First-principles data

- Rb4Hf3S14 in No. 15: r2SCAN+rVV10 effective mass of electrons at an angle of 15° to the normal of the (100) plane 0.56 mₑ, effective mass of electrons along the crystallographic b axis 18 mₑ, electron effective mass me* at 15° from c 26 mₑ
- Rb3CoO4 in No. 44: r2SCAN+U mean Bader charge on rubidium atoms 0.86 e, mean Bader charge on cobalt atoms 1.62 e, mean Bader charge on oxygen atoms -1.05 e
- La3ScSe6 in No. 36: r2SCAN+rVV10 distance to the convex hull 103 meV per atom, E_coh 5.49 eV atom⁻¹, density 5.18 g/cm³
- La3Au4In2 in No. 12: r2SCAN meta-GGA plasma frequency ωp 3.40 eV, square root of the mean-square Fermi velocity 4.18 ×10⁵ m/s, ρ0 × λ 19.9 ×10⁻¹⁶ Ω m², min. plasma freq. 2.93 eV, ħω_p (max) 3.88 eV, best-axis ρλ 16.9 ×10⁻¹⁶ Ω m²